Computed values

## Na(110) on ZrN(001) (rock salt structure)
r²SCAN+rVV10 results
work of interfacial separation per unit area: 0.72 J/m²
interfacial work of adhesion (bounded above by 2γ of the metal): 0.53 J/m²
contact angle θ: 0 deg
metal–substrate distance: 2.70 angstrom

## MnPt(110) with a Mg(0001) overlayer, fit 2
r²SCAN+rVV10 results
interface separation energy: 2.98 J/m²
shortest interatomic distance across the interface: 2.63 angstrom
CPD: -0.726 eV